1. Pd9AuSn2 (space group P4/mmm): r²SCAN DOS at the Fermi level (SOC included) 0.72 per eV per atom
2. Ba-Ir compound BaIr (space group P63/mmc, No. 194): r²SCAN DOS at the Fermi level (SOC included) 0.43 per eV per atom
3. Hf-Zn-Al compound Hf4Zn3Al (space group Pmm2, No. 25): r²SCAN DOS at the Fermi level (SOC included) 0.65 per eV per atom, spin-orbit-corrected cohesive energy E_coh 4.29 eV/atom
4. Mg-Ag-Sn compound MgAg5Sn (space group C2/c, No. 15): r²SCAN DOS at the Fermi level (SOC included) 0.28 per eV per atom
5. Nb-Ni-Ru-Pt compound NbNiRuPt (space group Pmmm, No. 47): r²SCAN DOS at the Fermi level (SOC included) 0.38 per eV per atom, spin-orbit-corrected cohesive energy E_coh 5.98 eV/atom
6. Hf-Co-Ni-Pt compound HfCoNiPt (space group Pmmm, No. 47): r²SCAN DOS at the Fermi level (SOC included) 0.31 per eV per atom, spin-orbit-corrected cohesive energy E_coh 5.71 eV/atom
7. Yb4Rh7As6 (space group Im-3m): r²SCAN DOS at the Fermi level (SOC included) 2.17 per eV per atom
8. Hf4ZnGe (hafnium zinc germanide) (space group P4/mcc, No. 124): r²SCAN DOS at the Fermi level (SOC included) 0.89 per eV per atom
9. Au4In2SnSb (gold indium tin antimonide) (space group Fmmm, No. 69): r²SCAN DOS at the Fermi level (SOC included) 0.39 per eV per atom
10. Hf5Ge4 (space group P63/mcm): r²SCAN DOS at the Fermi level (SOC included) 0.36 per eV per atom
11. Au-In compound AuIn (space group Cmcm, No. 63): r²SCAN DOS at the Fermi level (SOC included) 0.29 per eV per atom
12. Ti-Pt-Ga compound TiPt2Ga2 (space group Pmmn, No. 59): r²SCAN DOS at the Fermi level (SOC included) 0.50 per eV per atom
13. CsMgMn2I8 (cesium magnesium manganese iodide) (space group R-3, No. 148): r2SCAN+U+rVV10 DOS at the Fermi level (SOC included) 0.56 per eV per atom
14. VCoPt3 (space group C2/c): r²SCAN DOS at the Fermi level (SOC included) 0.72 per eV per atom, spin-orbit-corrected cohesive energy E_coh 5.32 eV/atom
15. AcReN2H (space group P4/mmm): r²SCAN DOS at the Fermi level (SOC included) 0.24 per eV per atom
16. Y-Pt-Ag compound YPt2Ag (space group I4/mmm, No. 139): r²SCAN DOS at the Fermi level (SOC included) 0.30 per eV per atom
17. HfTi5In4 (space group P4/mmm): r²SCAN DOS at the Fermi level (SOC included) 0.50 per eV per atom
18. Mn-Co-Ir-Al compound Mn2Co3IrAl2 (space group P-4m2, No. 115): r²SCAN DOS at the Fermi level (SOC included) 0.42 per eV per atom, spin-orbit-corrected cohesive energy E_coh 4.70 eV/atom
19. HfNbN (hafnium niobium nitride) (space group P3m1, No. 156): r²SCAN DOS at the Fermi level (SOC included) 0.21 per eV per atom, spin-orbit-corrected cohesive energy E_coh 6.93 eV/atom
20. Ta2NiTe7 (tantalum nickel telluride) (space group C2/m, No. 12): r2SCAN+rVV10 DOS at the Fermi level (SOC included) 0.14 per eV per atom
21. Bi2SbTe3 (space group P-3m1, No. 164): r2SCAN+rVV10 DOS at the Fermi level (SOC included) 0.07 per eV per atom
22. In2TiTa2S6 (space group C2/m): r²SCAN DOS at the Fermi level (SOC included) 0.34 per eV per atom
23. RhPt3B (rhodium platinum boride) (space group Immm, No. 71): r²SCAN DOS at the Fermi level (SOC included) 0.84 per eV per atom, spin-orbit-corrected cohesive energy E_coh 5.49 eV/atom
24. Y2Au4Ga3Ge (yttrium gold gallium germanide) (space group P-4m2, No. 115): r²SCAN DOS at the Fermi level (SOC included) 0.38 per eV per atom